Within r2SCAN-L, RbMgAs$_3$O$_6$ in R3, #146 is found to have a conventional cell volume (hexagonal axes) of 604.5 Å³ and a number of formula units Z of 3. TaMo$_3$Se$_8$ in Pmm2, #25 was studied in rev-vdW-DF2, where its conventional cell volume (12 atoms) equals 249.6 Å³. Within AM05+SOC, InN in F$\bar{4}$3m, #216 is found to have a unit cell volume (Z = 4) of 124.3 Å³ and a volume per atom of 15.54 Å³. TeSe2 in P-3m1 was studied in r2SCAN+rVV10, where its unit-cell volume (3 atoms) equals 82.29 Å³.